Calculated properties

crystal	space group	theory	remark	result
MgTiPt2	P4/mmm, no. 123	r²SCAN	the magnetic order is undecided	magnetization M 0.0 μ_B/atom
Si3GeTe4I4	P1	r²SCAN+D3(BJ)	-	lowest zone-centre optic mode frequency (negative when imaginary) 27.71 cm⁻¹